Simulation summary

Compound	Space group	Method	Remark	Ratio of bulk modulus to shear modulus	Speed of longitudinal sound waves [km/s]	Shear sound velocity [km/s]	Average speed of sound [km/s]	T_Debye [K]	Minimum lattice thermal conductivity [W m-1 K-1]
Sc4TaRh5	P4/mmm, no. 123	r2SCAN	metallic, and in good metals electrons carry most of the heat	3.30	4.87	2.26	2.55	298	0.81
CaLaPd8B2	P6/mmm	r2SCAN	metallic, and in good metals electrons carry most of the heat	2.50	4.91	2.51	2.81	331	0.86
FeCo4Pt3	Immm, no. 71	r2SCAN	metallic, and in good metals electrons carry most of the heat	2.38	4.96	2.57	2.88	366	1.0
MgNi2Ir	Cmmm	r2SCAN	metallic, and in good metals electrons carry most of the heat	2.24	5.34	2.82	3.16	404	1.1
TlV5Se8	Cm, no. 8	r2SCAN	-	1.78	4.02	2.28	2.53	272	0.62
Mg3Nb6O11	P-3m1, no. 164	r2SCAN	-	2.07	7.57	4.10	4.58	598	1.7
RuSbS	P2_1/c, no. 14	r2SCAN	-	1.47	5.97	3.56	3.95	444	1.0
ordered Ba0.25Sr0.75CoO3	P1, no. 1	r2SCAN+U	-	2.05	5.14	2.79	3.12	399	1.1
Ni9AlSi2	P4/mmm, no. 123	r2SCAN	metallic, and in good metals electrons carry most of the heat	1.96	6.90	3.80	4.24	575	1.7
AgPd3O6	Cmmm, no. 65	r2SCAN	metallic, and in good metals electrons carry most of the heat	3.63	5.94	2.67	3.01	397	1.2
La4SbAs2Se	P2/m, no. 10	r2SCAN+rVV10	metallic, and in good metals electrons carry most of the heat	1.70	4.45	2.55	2.84	271	0.55
MgVSn4	I4/mcm, no. 140	r2SCAN	metallic, and in good metals electrons carry most of the heat	1.85	4.04	2.26	2.52	264	0.59
ZnRu2O6	P4_2/mnm, no. 136	r2SCAN	-	2.68	7.08	3.53	3.96	537	1.6
K4GeO4	P21/c	r2SCAN	-	3.64	4.14	1.86	2.09	236	0.63
Ca2NiPdN	P4/mmm, no. 123	r2SCAN	metallic, and in good metals electrons carry most of the heat	1.89	5.48	3.05	3.40	390	0.96
Pt3AuO6	Cmmm, no. 65	r2SCAN	metallic, and in good metals electrons carry most of the heat	5.33	4.74	1.84	2.08	272	0.90